DFT results

formula	space group	system	method	remark	result
intermetallic Pd$_6$CuBi	P4/mmm, No. 123	point defect $\mathrm{Sb_{Bi}}$, on 1 of 4 sublattice sites	SG4	-	density of states N(E) averaged over approximately E$_F$ ± 0.4 eV 0.928 states/eV per atom
In$_2$GeSTe$_2$	Fmm2, No. 42	-	HSE06	-	density of states N(E) averaged over approximately E$_F$ ± 0.4 eV 0.355 states/eV per atom
TiMo$_3$Se$_2$Te$_6$	P3m1, No. 156	uniaxial [1$\bar{1}$00] strain of +2%, laterally clamped	LDA	-	density of states N(E) averaged over approximately E$_F$ ± 0.4 eV 0.301 states/eV per atom
TiW$_3$S$_6$Te$_2$	P3m1, No. 156	-	HSE06+D3(BJ)	-	density of states N(E) averaged over approximately E$_F$ ± 0.4 eV 0.114 states/eV per atom
intermetallic Ag$_2$Al$_3$	P$\bar{3}$m1, No. 164	-	optB88-vdW	-	density of states N(E) averaged over approximately E$_F$ ± 0.4 eV 0.329 states/eV per atom
La$_5$Co$_2$Ge (lanthanum cobalt germanide)	Fmmm, No. 69	neutral point defect $\mathrm{Vac_{La}}$ (14-fold site), supercell of 32 atoms	LDA	-	density of states N(E) averaged over approximately E$_F$ ± 0.4 eV 0.979 states/eV per atom
intermetallic Ca$_2$Au$_3$Bi	P6/mmm, No. 191	point defect $\mathrm{Mg_{Ca}}$ (next to 8 Au, 4 Bi and 2 Ca), 25% Mg doping	LDA	doubtful	density of states N(E) averaged over approximately E$_F$ ± 0.4 eV 0.344 states/eV per atom
ScHf$_2$Co$_4$Si$_4$ (scandium hafnium cobalt silicide)	C2/m, No. 12	-	HISS	-	density of states N(E) averaged over approximately E$_F$ ± 0.4 eV 0.307 states/eV per atom
Ca$_2$PtRhSi$_2$ (calcium platinum rhodium silicide)	P$\bar{4}$m2, No. 115	periodic 1/1 multilayer	rVV10	-	density of states N(E) averaged over approximately E$_F$ ± 0.4 eV 0.572 states/eV per atom
SnPb$_7$Si$_4$ (tin lead silicide)	P1, No. 1	-	HSE06	-	density of states N(E) averaged over approximately E$_F$ ± 0.4 eV 0.330 states/eV per atom
CrTa$_4$NbB$_6$ (chromium tantalum niobium boride)	P2/m, No. 10	-	r2SCAN+rVV10	-	density of states N(E) averaged over approximately E$_F$ ± 0.4 eV 0.275 states/eV per atom
Ru$_2$Co$_4$NiPtAl$_8$	I4/mmm, No. 139	-	HSE06	-	density of states N(E) averaged over approximately E$_F$ ± 0.4 eV 0.210 states/eV per atom; formation energy referenced to the P4/mmm phases of RuCo$_2$NiAl$_4$ and RuCo$_2$PtAl$_4$ 28.02 meV per atom
intermetallic Nb$_4$W$_3$	P1, No. 1	neutral point defect $\mathrm{Vac_{W}}$ (next to 9 Nb and 5 W), supercell of 35 atoms	r2SCAN+SOC	-	density of states N(E) averaged over approximately E$_F$ ± 0.4 eV 0.809 states/eV per atom
intermetallic Nb$_{10}$Mo	C2/m, No. 12	-	PBEsol	-	density of states N(E) averaged over approximately E$_F$ ± 0.4 eV 1.276 states/eV per atom
ordered PtSe$_{1.75}$Te$_{0.25}$	P3m1, No. 156	-	rVV10	-	density of states N(E) averaged over approximately E$_F$ ± 0.4 eV 0.331 states/eV per atom
Sc6Te3SeS2	C2/m	Cl substituting for S, 25% Cl	vdW-DF3-opt2	-	density of states N(E) averaged over approximately E$_F$ ± 0.4 eV 0.499 states/eV per atom
CrPdAu2	P4/mmm	-	LDA	-	density of states N(E) averaged over approximately E$_F$ ± 0.4 eV 0.695 states/eV per atom; spin polarization around the Fermi energy 79.10 %; maximum local spin moment 3.538 Bohr magnetons
Sc2MnRu2Sn	C2/m	-	PBEsol	-	density of states N(E) averaged over approximately E$_F$ ± 0.4 eV 0.636 states/eV per atom; spin polarization around the Fermi energy -46.90 %; maximum zone-centre vibrational frequency of the computational cell 280.6 cm^-1; maximum local spin moment 3.008 Bohr magnetons; formation energy referenced to the P$\bar{3}$m1 phases of Sc$_2$Ru$_3$Sn and Sc$_2$Mn$_3$Sn -35.15 meV per atom
Gd$_2$Mn$_2$O$_7$ (gadolinium manganese oxide)	C2/m, No. 12	uniaxial [100] strain of -3.6%, laterally clamped	r²SCAN	-	density of states N(E) averaged over approximately E$_F$ ± 0.4 eV 0.219 states/eV per atom; spin polarization around the Fermi energy 100 %; maximum local spin moment 6.778 Bohr magnetons; elastic strain energy 14.74 meV per atom; axial stress under uniaxial loading (tensile positive) -8.645 GPa
ordered Hf$_{0.25}$Zr$_{0.75}$Se$_{1.5}$Te$_{0.5}$	P3m1, No. 156	-1.5% (0001) biaxial strain	LDA	-	density of states N(E) averaged over approximately E$_F$ ± 0.4 eV 0.239 states/eV per atom
Cu$_6$NbO$_8$ (copper niobium oxide)	Fm$\bar{3}$m, No. 225	-	HSE06	-	density of states N(E) averaged over approximately E$_F$ ± 0.4 eV 0.266 states/eV per atom
Sc2HfIr3	P2/m	-	AM05	-	density of states N(E) averaged over approximately E$_F$ ± 0.4 eV 0.428 states/eV per atom
ordered Cs$_2$La$_2$Bi$_2$Se$_{0.5}$S$_{0.5}$	Cmmm, No. 65	-	PBEsol	doubtful: it relaxed to a cell whose proportions differ from the given one's by over 8%	density of states N(E) averaged over approximately E$_F$ ± 0.4 eV 0.433 states/eV per atom; formation energy referenced to the I4/mmm phases of Cs$_2$La$_2$Bi$_2$S and Cs$_2$La$_2$Bi$_2$Se -0.511 meV per atom
Fe$_4$B$_3$ (iron boride)	C2/c, No. 15	-	LDA	-	density of states N(E) averaged over approximately E$_F$ ± 0.4 eV 0.635 states/eV per atom; spin polarization around the Fermi energy -32.97 %; maximum local spin moment 1.861 Bohr magnetons